First-principles data

r2SCAN meta-GGA predicts that ScInN2 (space group Pmn21) has a unit cell volume (8 atoms) of 120.5 Å³ and a volume per atom of 15.07 Å³.